DFT results

crystal & symmetry & functional & result \\
\hline
CsCl-type cesium bromide & Pm$\bar{3}$m, No. 221 & r2SCAN & unit cell volume 80.92 Å³; number of atoms in the cell 2 \\
HfAu$_{3}$ & I4/mmm, No. 139 & PBEsol & unit-cell volume 141.1 Å³; number of atoms in the cell 8; volume per atom 17.64 Å³ \\
Y$_{3}$In & P4/mmm, No. 123 & MS2 & conventional cell volume 119.0 Å³; number of formula units Z 1 \\
Ba$_{4}$Sn$_{3}$GeO$_{12}$ & P1, No. 1 & PBEsol & unit cell volume (20 atoms) 359.1 Å³ \\
Cs3NaGe4 & Cmcm & r2SCAN & unit cell volume 1290 Å³; number of atoms in the cell 32 \\
Ba2Sc8In2Ga2O3 & I4/mmm & r2SCAN & cell volume (Z = 2) 707.9 Å³ \\
arsenopyrite-type rhodium diphosphide & P2$_{1}$/c, No. 14 & r2SCAN & unit cell volume (Z = 4) 181.3 Å³; volume per atom 15.11 Å³ \\
potassium trimolybdate & C2/c, No. 15 & r2SCAN & unit-cell volume (60 atoms) 977.4 Å³; volume per atom 16.29 Å³ \\
TlO$_{3}$Br & R3m, No. 160 & BEEF-vdW & conventional cell volume (hexagonal axes) 313.9 Å³; number of atoms in the cell 15 \\
InGaS$_{2}$ & R3m, No. 160 & PBE+D3(BJ) & unit cell volume (hexagonal axes) 283.6 Å³; number of atoms in the cell 12; volume per atom 23.64 Å³ \\
LiBeSb & P4/nmm & r2SCAN & volume of the conventional unit cell 108.7 Å³; number of formula units Z 2 \\
ZnC$_{2}$N$_{2}$S$_{2}$ & C2/c, No. 15 & PBEsol & unit cell volume 482.2 Å³; number of formula units Z 4; volume per atom 17.22 Å³ \\
C$_{6}$H$_{12}$Cl$_{4}$Hg$_{2}$N$_{4}$ & Fddd, No. 70 & r2SCAN+rVV10 & unit cell volume (224 atoms) 2495 Å³ \\
rutile GeO2 & P42/mnm & r2SCAN & unit cell volume (6 atoms) 55.83 Å³ \\
NiMnCl4 & Fdd2 & r2SCAN+U & volume of the conventional unit cell 1004 Å³; number of atoms in the cell 48 \\
PtPd$_{3}$ & P$\bar{6}$m2, No. 187 & PET-OMAD-S (machine-learned potential) & unit cell volume 58.66 Å³; number of formula units Z 1; volume per atom 14.66 Å³ \\